Calculated properties

1. tetragonal AgMgInF6 (P42nm), conduction-band electrons: r²SCAN with spin–orbit coupling thermoelectric power at 600 K and a carrier density of 1e+18 cm⁻³ -500 μV K⁻¹, thermoelectric power at 600 K and a carrier density of 1e+19 cm⁻³ -304 μV K⁻¹, thermoelectric power at 600 K and a carrier density of 1e+20 cm⁻³ -129 μV K⁻¹
2. Ca2GaVO6 (P21/c), at 300 K: r²SCAN lattice contribution to the thermal conductivity parallel to a 4.1 W/m-K, κph ∥ b 4.0 W/m-K, lattice thermal conductivity along the c axis 4.3 W/m-K
3. monoclinic BaAu2GeSe2S2 (C2): r²SCAN+rVV10 and r²SCAN elastic stiffness C11 58.2 GPa, elastic stiffness C12 24.3 GPa, elastic stiffness C13 31.6 GPa, elastic stiffness C22 48.2 GPa, elastic stiffness C23 22.9 GPa, elastic stiffness C33 69.9 GPa
4. cubic RhIr7 (Fm-3m): r²SCAN 400–700 nm absorption cross section per volume of a sphere in water in the small-particle limit 6.8 μm²/μm³, 700–1350 nm absorption cross section per volume of a sphere in water in the small-particle limit 1.8 μm²/μm³
5. hexagonal Sc6FeBi2 (P-62m): r²SCAN real relative permittivity (n² − k²) at 633 nm 3.4, imaginary dielectric function ε2(633 nm) 15
6. hexagonal Mg2RhSi (P63/mmc): r²SCAN mean imaginary dielectric constant ε₂ due to interband transitions at wavelengths of 800 to 2500 nm 16
7. triclinic YS2Cl2 (P-1): r²SCAN+rVV10 energy above the hull (EAH) 70 meV atom⁻¹, cohesive energy 4.40 eV/atom, ρ 2.63 g/cm3
8. NaBa2CeF8 (I-4m2): r²SCAN+U shifted to the HSE06 gap direct absorption onset at α = 1 μm⁻¹ 6.26 eV, theoretical absorption threshold measured from the band-gap energy 1.56 eV, direct absorption onset at α = 10 μm⁻¹ 10.02 eV, coefficient of direct absorption for 589 nm light 0.00 per μm, ideal PCE at 0.5 μm absorber thickness (direct transitions only) 0.0 %
9. Se5S (P2/c), temperature: 600, bands: hse06, carriers: holes, doping: 19: strained cells' stresses (r²SCAN) longitudinal modulus used as AMSET input 20 GPa
10. monoclinic AgMn(SeO4)2 (C2/m): r²SCAN number of 4d electrons per silver atom in filled states 9.9, occupied Ag 4d band centre relative to the VBM -1.16 eV, number of 3d electrons per manganese atom in filled states 4.9, occupied Mn 3d band centre relative to the VBM -3.36 eV, number of 4p electrons per selenium atom in filled states 1.4, occupied Se 4p band centre relative to the VBM -6.98 eV
11. hexagonal caesium nickel fluoride: r²SCAN+U u_rms,∥c(Cs, 298 K) 0.201 Å, rms thermal displacement of Cs atoms normal to the c axis at 298 K 0.136 Å, u_rms,∥c(Ni, 298 K) 0.110 Å, rms thermal displacement of Ni atoms normal to the c axis at 298 K 0.121 Å, u_rms,∥c(F, 298 K) 0.134 Å, rms thermal displacement of F atoms normal to the c axis at 298 K 0.137 Å
12. CaCu6Sn6 (Immm): r²SCAN average net Bader charge per Ca atom 1.31 e, average net Bader charge per Cu atom -0.13 e, average net Bader charge per Sn atom -0.09 e
13. monoclinic Na3Cr2PuS6 (C2/m): HSE06 theoretical VBM–CBM gap 1.60 eV
14. hematite (iron sesquioxide), Fe 2p3/2 XPS peak: HSE06 core-level-to-VBM binding energy difference 707.11 eV
15. orthorhombic CuAgSb2Se4 (Pmn21): B3LYP theoretical VBM–CBM gap 1.61 eV
16. monoclinic CdSnSbP (Cc), Li substituting for Cd, in the growth that favours it most: r²SCAN+rVV10 with HSE06 band edges defect formation energy at mid-gap 0.72 eV
17. tetragonal PbY2O2 (I4/mmm): r²SCAN+rVV10 transparency bandwidth above the lowest plasmon energy 0.30 eV, width of the hyperbolic energy window 1.99 eV, C*ab 43, lightness in CIE L*a*b* colour space 72, color coordinate a* 23, b* component in CIE L*a*b* color space 37
18. non-crystalline zinc gallium aluminum oxide (Ga/(Zn+Ga+Al) = 0.29, Al/(Zn+Ga+Al) = 0.17): r²SCAN+rVV10 (remark: a learned potential made the glass) average Z*(Al) 2.73 e, average Z*(Ga) 2.83 e, average Z*(O) -1.96 e, average Z*(Zn) 2.07 e
19. monoclinic CoNi (C2/m): r²SCAN Vzz(Co) -2.01 ×10²¹ V/m², EFG asymmetry parameter η at the Co site 0.37, size of the Co NMR quadrupolar coupling CQ 20.4 MHz, max. NQR freq. (Co) 4.31 MHz, Vzz(Ni) 0.62 ×10²¹ V/m², EFG asymmetry parameter η at the Ni site 0.86
20. triclinic Li2HPS4 (P1), -2% uniaxial strain along [100]: HSE06 theoretical minimum direct band gap 3.764 eV, E_strain 0.586 meV atom⁻¹, σ (uniaxial, tension positive) -0.443 GPa
21. monoclinic BaSnO2 (P21/c), (001) surface plane, top layer O, then Ba2Sn2O2: r²SCAN theoretical band gap energy at the crystal face 1.36 eV
22. tetragonal Ca3Rh2Au (P4/mmm): r²SCAN interband ε2 at 3 eV 5.4, interband ε2 at 5 eV 7.0
23. tetragonal ordered VW0.5Mo0.5 (P4/mmm): r²SCAN 400–700 nm absorption cross section per volume of a sphere in water in the small-particle limit 11 μm²/μm³, 700–1350 nm absorption cross section per volume of a sphere in water in the small-particle limit 4.4 μm²/μm³
24. rhombohedral BaSrSbBr (R3m), on the lattice of BaSrSbI: r²SCAN polycrystalline shear modulus in the Voigt-Reuss-Hill approximation 4.24 GPa, Young's modulus E in the Hill approximation 11.65 GPa, elastic tensor component C11 33.24 GPa, elastic tensor component C12 13.55 GPa, elastic tensor component C13 6.81 GPa
25. NbRh2 (Cmmm), (131) surface, ending in Nb over 4 Rh: r²SCAN tensile surface stress τ averaged over in-plane directions 2.5 N/m
26. tetragonal Cu2MnHfS4 (I-42m): r²SCAN u_rms,∥c(S, 298 K) 0.110 Å, rms thermal displacement of S atoms normal to the c axis at 298 K 0.119 Å
27. NbWMo14 (P4/mmm): r²SCAN number of 4d electrons per niobium atom in filled states 4.1, occupied Nb 4d band center relative to the Fermi level -2.68 eV, number of 5d electrons per tungsten atom in filled states 4.8, occupied W 5d band center relative to the Fermi level -3.01 eV, number of 4d electrons per molybdenum atom in filled states 5.2, occupied Mo 4d band center relative to the Fermi level -2.89 eV
28. Rb7Th2Se8 (P-1): r²SCAN+rVV10 theoretical minimum direct band gap 1.36 eV
29. tetragonal Al2CS (I-42d): r²SCAN dE_g/dP -9.2 meV/GPa, theoretical V(dE_g/dV) 1.12 eV, theoretical aV (lowest direct gap) 1.12 eV, bulk modulus 121 GPa
30. tetragonal Sr2LaFe2O7 (I4/mmm): r²SCAN+U λ at the reflectance dip 660 nm, dip reflectance 8 %
31. trigonal In4Ga2N3As3 (P3m1), +2.25% biaxial strain in the (0001) plane: PBEsol theoretical VBM–CBM gap 0.00 eV
32. orthorhombic LaCuO3 (Pnma): HSE06 highest Cu on-site moment magnitude within atom-centered spheres 0.99 μ_B